DFT results

At the HSE level, the KRhSe2(11-20) surface [R3m, No. 160] (film 3.8 angstroms in thickness) shows a calculated bandgap energy of 0.00 eV.